Crystal; Symmetry; Theory; N(E) within ~0.4 eV of EF [states/eV per atom]
Ge2SbSe3; #11; rMS-RPBEl; 0.210